Computed values

| Crystal | Space group | Method | Result |
|---|---|---|---|
| BiInSe2 | Pm, No. 6 | r²SCAN | unit cell volume 224.1 Å³; number of formula units Z 2; volume per atom 28.01 Å³ |
| SnTiCs4I12 | R-3m, No. 166 | MACE-MPA-0 (machine-learned potential) | unit-cell volume (hexagonal axes, 54 atoms) 2566 Å³ |
| Be5Ni6Si4 | P31m, No. 157 | r²SCAN | unit-cell volume 161.1 Å³; number of formula units Z 1 |
| ScRhSn | Pnma | GGA-PBEsol | unit cell volume 226.8 Å³; number of atoms in the cell 12; volume per atom 18.90 Å³ |
| Sn3Te | I-4, No. 82 | PET-OMAD-S (machine-learned potential) | unit-cell volume 898.1 Å³; number of formula units Z 8; volume per atom 28.07 Å³ |
| Co2Ir3Mo | C2/m, No. 12 | GGA-PBEsol | conventional cell volume 157.2 Å³; number of atoms in the cell 12 |
| NbV2TiO8 | Cmm2, No. 35 | PET-OMat-S (machine-learned potential) | unit cell volume 265.7 Å³; number of atoms in the cell 24; volume per atom 11.07 Å³ |
| K2RbCsCl4 | P2/m, No. 10 | HSE | cell volume V 287.8 Å³; number of formula units Z 1 |
| Cu2NbTi | P4mm, No. 99 | GGA-PBEsol | volume of the unit cell 57.27 Å³; number of atoms in the cell 4 |
| Al3BP4 | P-43m, No. 215 | r²SCAN | unit cell volume 145.3 Å³; number of atoms in the cell 8; volume per atom 18.16 Å³ |
| Ag2AcBSeS3 | P1, No. 1 | r²SCAN | cell volume (8 atoms) 167.1 Å³ |
| Ir9MoV2 | P4/mmm, No. 123 | r²SCAN | unit cell volume (Z = 1) 168.3 Å³ |
| Ta4Pt | I4/m | r²SCAN+D3(BJ)+SOC | volume of the unit cell 171.2 Å³; number of formula units Z 2; volume per atom 17.12 Å³ |
| GaScAl2O6 | Cm, No. 8 | SevenNet-l3i5 (machine-learned potential) | unit cell volume (Z = 2) 205.6 Å³ |
| Ga2LuY3B2 | Cm, No. 8 | HSE | unit cell volume 318.2 Å³; number of formula units Z 2; volume per atom 19.89 Å³ |
| Pt2B | P63/mmc | HSE | volume of the conventional unit cell 75.90 Å³; number of atoms in the cell 6; volume per atom 12.65 Å³ |
| Cs2Be2F7 | C2/m | r²SCAN | cell volume (Z = 2) 371.1 Å³ |
| Hg2NaK3F9 | P-3m1, No. 164 | r²SCAN | unit cell volume 253.7 Å³; number of formula units Z 1 |
| VMgAsO6 | Cm, No. 8 | vdW-DF | cell volume V 239.1 Å³; number of atoms in the cell 18 |
| LaPt | Cmcm | PBE+D3 | unit cell volume 196.4 Å³; number of formula units Z 4 |
| Ga2ZnCuLa | I-4m2, No. 119 | r²SCAN | unit cell volume (10 atoms) 189.3 Å³ |
| takedaite (Ca3B2O6) | - | r²SCANh | volume of the unit cell (hexagonal axes) 755.7 Å³; number of formula units Z 6 |
| W2BaO7 | P2_1/c, No. 14 | r²SCAN | volume of the conventional unit cell (Z = 4) 587.6 Å³; volume per atom 14.69 Å³ |
| Ga4Sb3N | Pm-3m, No. 221 | BEEF-vdW | unit-cell volume (Z = 1) 178.3 Å³ |